Computed values

1. Y5Ge4 (Cmce): r2SCAN vibrational entropy (50 K) 33.3 J/(mol K), vibrational entropy (100 K) 117.9 J/(mol K), vibrational entropy (200 K) 248.4 J/(mol K), vibrational entropy (298 K) 333.0 J/(mol K), vibrational entropy (600 K) 486.9 J/(mol K), vibrational entropy (1000 K) 601.2 J/(mol K)
2. La3Cu3Bi4 (I-43d): r2SCAN+rVV10 vibrational entropy (50 K) 68 J/(mol K), vibrational entropy (100 K) 186 J/(mol K), vibrational entropy (200 K) 341 J/(mol K), vibrational entropy (298 K) 437 J/(mol K), vibrational entropy (600 K) 609 J/(mol K), vibrational entropy (1000 K) 736 J/(mol K)
3. Sc2MnTeO8 (Cmmm, #65): r2SCAN+U vibrational entropy (50 K) 6 J/(mol K), vibrational entropy (100 K) 34 J/(mol K), vibrational entropy (200 K) 113 J/(mol K), vibrational entropy (298 K) 188 J/(mol K), vibrational entropy (600 K) 364 J/(mol K), vibrational entropy (1000 K) 508 J/(mol K)
4. FeAl2Se3S (P1): r2SCAN vibrational entropy (50 K) 25.2 J/(mol K), vibrational entropy (100 K) 72.8 J/(mol K), vibrational entropy (200 K) 154.7 J/(mol K), vibrational entropy (298 K) 214.2 J/(mol K), vibrational entropy (600 K) 329.0 J/(mol K), vibrational entropy (1000 K) 416.5 J/(mol K)
5. Nb2Pd3Se8 (Pbam): r2SCAN vibrational entropy (50 K) 49 J/(mol K), vibrational entropy (100 K) 151 J/(mol K), vibrational entropy (200 K) 322 J/(mol K), vibrational entropy (298 K) 439 J/(mol K), vibrational entropy (600 K) 659 J/(mol K), vibrational entropy (1000 K) 823 J/(mol K)
6. LiSbF6 (lithium hexafluoroantimonate) (R-3, #148): r2SCAN vibrational entropy (50 K) 17.6 J/(mol K), vibrational entropy (100 K) 55.2 J/(mol K), vibrational entropy (200 K) 128.0 J/(mol K), vibrational entropy (298 K) 187.2 J/(mol K), vibrational entropy (600 K) 310.4 J/(mol K), vibrational entropy (1000 K) 408.0 J/(mol K)
7. CeB2O4Cl (P-1, #2): r2SCAN+U vibrational entropy (50 K) 12.0 J/(mol K), vibrational entropy (100 K) 43.2 J/(mol K), vibrational entropy (200 K) 100.8 J/(mol K), vibrational entropy (298 K) 147.2 J/(mol K), vibrational entropy (600 K) 251.2 J/(mol K), vibrational entropy (1000 K) 341.6 J/(mol K)
8. Ca10P6O24S (P-3, #147): r2SCAN vibrational entropy (50 K) 45 J/(mol K), vibrational entropy (100 K) 193 J/(mol K), vibrational entropy (200 K) 504 J/(mol K), vibrational entropy (298 K) 758 J/(mol K), vibrational entropy (600 K) 1332 J/(mol K), vibrational entropy (1000 K) 1812 J/(mol K)
9. PdSe2 (palladium diselenide) (C2/c, #15): r2SCAN vibrational entropy (50 K) 12.3 J/(mol K), vibrational entropy (100 K) 38.1 J/(mol K), vibrational entropy (200 K) 79.5 J/(mol K), vibrational entropy (298 K) 107.4 J/(mol K), vibrational entropy (600 K) 158.1 J/(mol K), vibrational entropy (1000 K) 196.2 J/(mol K)
10. GaZnAgTe3 (Cm, #8): r2SCAN+rVV10 vibrational entropy (50 K) 51.6 J/(mol K), vibrational entropy (100 K) 115.2 J/(mol K), vibrational entropy (200 K) 204.6 J/(mol K), vibrational entropy (298 K) 261.0 J/(mol K), vibrational entropy (600 K) 363.6 J/(mol K), vibrational entropy (1000 K) 439.8 J/(mol K)
11. K3SbSeS3 (R3c, #161): r2SCAN+rVV10 vibrational entropy (50 K) 49.6 J/(mol K), vibrational entropy (100 K) 123.2 J/(mol K), vibrational entropy (200 K) 232.8 J/(mol K), vibrational entropy (298 K) 305.6 J/(mol K), vibrational entropy (600 K) 440.8 J/(mol K), vibrational entropy (1000 K) 541.6 J/(mol K)
12. Sn2K2Se5 (C2/c, #15): r2SCAN+rVV10 vibrational entropy (50 K) 66.6 J/(mol K), vibrational entropy (100 K) 161.1 J/(mol K), vibrational entropy (200 K) 294.3 J/(mol K), vibrational entropy (298 K) 378.9 J/(mol K), vibrational entropy (600 K) 532.8 J/(mol K), vibrational entropy (1000 K) 647.1 J/(mol K)
13. WTi3 (Fm-3m, #225): r2SCAN vibrational entropy (50 K) 18.8 J/(mol K), vibrational entropy (100 K) 53.2 J/(mol K), vibrational entropy (200 K) 108.4 J/(mol K), vibrational entropy (298 K) 145.2 J/(mol K), vibrational entropy (600 K) 213.2 J/(mol K), vibrational entropy (1000 K) 263.6 J/(mol K)
14. MgLi2Br4 (Cmmm, #65): r2SCAN vibrational entropy (50 K) 35.0 J/(mol K), vibrational entropy (100 K) 100.8 J/(mol K), vibrational entropy (200 K) 198.8 J/(mol K), vibrational entropy (298 K) 263.2 J/(mol K), vibrational entropy (600 K) 382.2 J/(mol K), vibrational entropy (1000 K) 470.4 J/(mol K)
15. Na2HPO3·5H2O (Pmn21): r2SCAN+rVV10 vibrational entropy (50 K) 24 J/(mol K), vibrational entropy (100 K) 86 J/(mol K), vibrational entropy (200 K) 209 J/(mol K), vibrational entropy (298 K) 308 J/(mol K), vibrational entropy (600 K) 541 J/(mol K), vibrational entropy (1000 K) 750 J/(mol K)
16. SrMgPt (Pnma): r2SCAN vibrational entropy (50 K) 18.9 J/(mol K), vibrational entropy (100 K) 49.5 J/(mol K), vibrational entropy (200 K) 92.7 J/(mol K), vibrational entropy (298 K) 120.9 J/(mol K), vibrational entropy (600 K) 171.9 J/(mol K), vibrational entropy (1000 K) 210.0 J/(mol K)
17. Sc3SiSe2 (C2/c, #15): r2SCAN vibrational entropy (50 K) 11.4 J/(mol K), vibrational entropy (100 K) 49.8 J/(mol K), vibrational entropy (200 K) 123.6 J/(mol K), vibrational entropy (298 K) 176.4 J/(mol K), vibrational entropy (600 K) 276.0 J/(mol K), vibrational entropy (1000 K) 351.6 J/(mol K)
18. D024 Pt3Ti (P6_3/mmc, #194): r2SCAN vibrational entropy (50 K) 16.4 J/(mol K), vibrational entropy (100 K) 54.0 J/(mol K), vibrational entropy (200 K) 111.6 J/(mol K), vibrational entropy (298 K) 148.8 J/(mol K), vibrational entropy (600 K) 217.2 J/(mol K), vibrational entropy (1000 K) 268.0 J/(mol K)
19. Ba2Cu3O4F2 (I4/mmm): r2SCAN vibrational entropy (50 K) 34 J/(mol K), vibrational entropy (100 K) 106 J/(mol K), vibrational entropy (200 K) 228 J/(mol K), vibrational entropy (298 K) 316 J/(mol K), vibrational entropy (600 K) 493 J/(mol K), vibrational entropy (1000 K) 629 J/(mol K)
20. VSr3N3 (Cmcm, #63): r2SCAN vibrational entropy (50 K) 16.1 J/(mol K), vibrational entropy (100 K) 57.4 J/(mol K), vibrational entropy (200 K) 131.6 J/(mol K), vibrational entropy (298 K) 186.2 J/(mol K), vibrational entropy (600 K) 296.8 J/(mol K), vibrational entropy (1000 K) 382.9 J/(mol K)
21. NZP-type KHf2P3O12: r2SCAN vibrational entropy (50 K) 36 J/(mol K), vibrational entropy (100 K) 106 J/(mol K), vibrational entropy (200 K) 238 J/(mol K), vibrational entropy (298 K) 346 J/(mol K), vibrational entropy (600 K) 589 J/(mol K), vibrational entropy (1000 K) 797 J/(mol K)
22. RbGeBr3 (rubidium germanium bromide) (Pna2_1, #33): r2SCAN+rVV10 vibrational entropy (50 K) 63.5 J/(mol K), vibrational entropy (100 K) 128.5 J/(mol K), vibrational entropy (200 K) 207.5 J/(mol K), vibrational entropy (298 K) 256.0 J/(mol K), vibrational entropy (600 K) 342.0 J/(mol K), vibrational entropy (1000 K) 405.5 J/(mol K)
23. MnSiF6 (manganese fluorosilicate) (R-3, #148): r2SCAN+U vibrational entropy (50 K) 13.6 J/(mol K), vibrational entropy (100 K) 44.0 J/(mol K), vibrational entropy (200 K) 108.0 J/(mol K), vibrational entropy (298 K) 162.4 J/(mol K), vibrational entropy (600 K) 281.6 J/(mol K), vibrational entropy (1000 K) 378.4 J/(mol K)
24. Hf2TiO6 (P42/mnm): r2SCAN vibrational entropy (50 K) 12.6 J/(mol K), vibrational entropy (100 K) 43.2 J/(mol K), vibrational entropy (200 K) 113.4 J/(mol K), vibrational entropy (298 K) 174.6 J/(mol K), vibrational entropy (600 K) 309.6 J/(mol K), vibrational entropy (1000 K) 418.5 J/(mol K)